First-principles data

According to DFT (LDA), Ag2Ga3Al3 in R32, No. 155 has a cell volume V (hexagonal axes) of 392.6 Å³, a number of formula units Z of 3 and a volume per atom of 16.36 Å³. At the SevenNet-0 (machine-learned potential) level, Cr3Sn in Pm-3n, No. 223 shows a cell volume V of 106.3 Å³ and a number of atoms in the cell of 8. At the PET-OMat-S (machine-learned potential) level, Zn6TeS2Se3 in C2, No. 5 shows a cell volume V of 559.6 Å³, a number of formula units Z of 2 and a volume per atom of 23.32 Å³. According to EAM (force field), AgAl7 in R-3m has a cell volume V (hexagonal axes, 24 atoms) of 398.9 Å³. According to DFT-PBEsol, Ag5SbTe4 in C2/m, No. 12 has a cell volume V (Z = 2) of 492.8 Å³. According to DFT-r2SCAN, niobium monoselenide (NbSe) in P63/mmc, No. 194 has a cell volume V of 71.24 Å³ and a number of formula units Z of 2. According to DFT-PBEsol, fcc copper has a cell volume V of 45.85 Å³ and a number of atoms in the cell of 4. According to r2SCAN+rVV10, SrSn2N2 in R-3m, No. 166 has a cell volume V (hexagonal axes, Z = 3) of 290.9 Å³. According to r2SCAN+D3(BJ), tetragonal bismuth oxybromide in P4/nmm, No. 129 has a cell volume V of 125.7 Å³ and a number of formula units Z of 2. At the r2SCANh level, pyrochlore lutetium stannate shows a cell volume V (88 atoms) of 1086 Å³ and a volume per atom of 12.34 Å³. At the DFT-r2SCAN level, TaCoB in P-62m, No. 189 shows a cell volume V of 97.83 Å³ and a number of formula units Z of 3. According to r2SCAN+U, Ni3NbO6 in P21/c has a cell volume V (40 atoms) of 419.2 Å³ and a volume per atom of 10.48 Å³. At the r2SCAN+U level, ZnFeCrO4 in Imma shows a cell volume V (28 atoms) of 295.1 Å³ and a volume per atom of 10.54 Å³. At the AM05 level, yttrium niobate (YNbO4) in P2/c, No. 13 shows a cell volume V (12 atoms) of 145.5 Å³ and a volume per atom of 12.12 Å³. According to DFT-PBEsol, ScZrRuAu in P4mm, No. 99 has a cell volume V of 71.22 Å³ and a number of formula units Z of 1. According to MACE-MPA-0 (machine-learned potential), ZrMoN2 in P4/mmm, No. 123 has a cell volume V (Z = 1) of 45.22 Å³.